cementite-type Pd3Si, no spin
functional: DFT-r2SCAN
ρ_calc: 9.94 g/cc
cohesive energy E_c: 4.85 eV atom⁻¹
electronic density of states at the Fermi level N(E_F): 0.203 per eV per atom
measured: Pd3Si (cementite (D011), Pnma): density 10.12 g/cm³ (calculated from X-ray cell)

BaCaNb2B8 (space group Immm)
functional: DFT-r2SCAN
ρ_calc: 5.517 g/cc
average nearest-neighbour interatomic distance: 2.086 Å
a-axis length: 3.118 Å
b-axis length: 5.408 Å
c-axis lattice parameter: 16.05 Å
mean Ca–neighbor distance (12 nearest neighbors): 2.948 Å

monoclinic Zr2V2B3 (space group C2/m)
functional: DFT-r2SCAN
ρ_calc: 5.482 g/cc
average nearest-neighbour interatomic distance: 2.184 Å
a-axis length: 10.87 Å
b-axis length: 3.369 Å
c-axis lattice parameter: 5.442 Å
conventional unit cell angle β: 105.7 deg

SrCa2MgAu4 (space group R-3m)
functional: DFT-r2SCAN
ρ_calc: 8.62 g/cc

cubic zirconium(IV) selenide (ZrSe2) (space group Fd-3m)
functional: r2SCAN+rVV10
ρ_calc: 5.30 g/cc
E_hull (compound itself excluded from the hull): 11 meV/atom
cohesive energy E_c: 5.35 eV atom⁻¹
measured: ZrSe2 (P-3m1): density 5.47 g/cm³, cohesive energy 5.09 eV per atom (heats of formation)

orthorhombic KBa3Bi4O12 (space group Pmm2)
functional: DFT-r2SCAN
ρ_calc: 7.61 g/cc
E_hull (compound itself excluded from the hull): 0 meV/atom
cohesive energy E_c: 4.31 eV atom⁻¹
electronic density of states at the Fermi level N(E_F): 0.11 per eV per atom

amorphous (Al2O3)0.455(SiO2)0.485(Y2O3)0.061
functional: r2SCAN+rVV10
remark: a learned potential made the glass
volumetric mass density: 3.070 g/cc
Young's modulus of elasticity: 111.858 GPa
mean coordination of the cations: 4.491
average distance between bonded atoms: 1.816 Å
per-atom formation energy: -3.170 eV atom⁻¹

Ta8Ni3Al13 (space group R-3m)
functional: DFT-r2SCAN
ρ_calc: 9.22 g/cc
E_hull (compound itself excluded from the hull): -10 meV/atom
cohesive energy E_c: 5.68 eV atom⁻¹
electronic density of states at the Fermi level N(E_F): 0.26 per eV per atom

cubic La4Se3S (space group Pm-3m)
functional: r2SCAN+rVV10
ρ_calc: 6.24 g/cc
E_hull (compound itself excluded from the hull): 16 meV/atom
cohesive energy E_c: 5.82 eV atom⁻¹
electronic density of states at the Fermi level N(E_F): 0.61 per eV per atom

KInSTe (space group Cc)
functional: DFT-HSE06
ρ_calc: 3.723 g/cc
average nearest-neighbour interatomic distance: 2.711 Å
a-axis length: 9.853 Å
b-axis length: 10.34 Å
c-axis lattice parameter: 7.023 Å
conventional unit cell angle β: 128.6 deg

orthorhombic RhInSn (space group Ima2)
functional: DFT-PBEsol
ρ_calc: 9.619 g/cc
average nearest-neighbour interatomic distance: 2.770 Å
a-axis length: 5.649 Å
b-axis length: 6.410 Å
c-axis lattice parameter: 6.415 Å
mean Sn–neighbor distance (15 nearest neighbors): 3.215 Å

monoclinic SrBiF5 (space group C2/c)
functional: DFT-r2SCAN
ρ_calc: 6.44 g/cc

orthorhombic SiAs2 (space group Pbam)
functional: r2SCAN+rVV10
ρ_calc: 4.23 g/cc
E_hull (compound itself excluded from the hull): -29 meV/atom
cohesive energy E_c: 3.75 eV atom⁻¹
measured: density 4.3 g/cm³

amorphous (In2O3)0.351(ZnO)0.486(SnO2)0.162
functional: r2SCAN+rVV10
remark: a learned potential made the glass
volumetric mass density: 6.521 g/cc
Young's modulus of elasticity: 110.007 GPa
mean coordination of the cations: 5.209
average distance between bonded atoms: 2.103 Å
per-atom formation energy: -1.704 eV atom⁻¹

monoclinic lithium indium double tungstate (LiInW2O8) (space group C2/c)
functional: DFT-r2SCAN
ρ_calc: 7.41 g/cc
E_hull (compound itself excluded from the hull): -37 meV/atom
cohesive energy E_c: 5.84 eV atom⁻¹
measured: density 7.31 g/cm³ (single crystal)

NiBSb2 (space group P21/c)
functional: r2SCAN+rVV10
ρ_calc: 7.05 g/cc
E_hull (compound itself excluded from the hull): 95 meV/atom
cohesive energy E_c: 4.26 eV atom⁻¹
electronic density of states at the Fermi level N(E_F): 0.33 per eV per atom

monoclinic Sc2HfNb3N6 (space group C2/m)
functional: DFT-r2SCAN
ρ_calc: 7.95 g/cc

orthorhombic Sn2Ge (space group Pnma)
functional: DFT-r2SCAN
ρ_calc: 5.55 g/cc
E_hull (compound itself excluded from the hull): 34 meV/atom
cohesive energy E_c: 3.43 eV atom⁻¹
electronic density of states at the Fermi level N(E_F): 0.01 per eV per atom

cubic Sc2OsPd (space group Fm-3m)
functional: r2SCAN+rVV10
ρ_calc: 9.57 g/cc
E_hull (compound itself excluded from the hull): 49 meV/atom
cohesive energy E_c: 6.08 eV atom⁻¹
electronic density of states at the Fermi level N(E_F): 0.26 per eV per atom

MoCoP4 (space group P21212)
functional: r2SCAN+rVV10
ρ_calc: 5.44 g/cc
cohesive energy E_c: 4.55 eV atom⁻¹
electronic density of states at the Fermi level N(E_F): 0.326 per eV per atom

amorphous Ge16Sb17Se67 (at.%)
functional: a learned potential
volumetric mass density: 4.525 g/cc
total atom concentration: 31.971 atoms/nm³

ScZn8 (space group I4/mmm)
functional: DFT-r2SCAN
remark: elastically unstable
ρ_calc: 6.96 g/cc

amorphous Si0.68Mg0.32O0.84N0.56
functional: r2SCAN+rVV10
remark: a learned potential made the glass
density d: 2.80 g/cc

MoFe8 (space group I4/mmm)
functional: DFT-PBEsol
ρ_calc: 9.348 g/cc
average nearest-neighbour interatomic distance: 2.363 Å
a-axis length: 7.432 Å
c-axis lattice parameter: 3.490 Å
mean distance between the iron site and the 12 closest atoms: 2.468 Å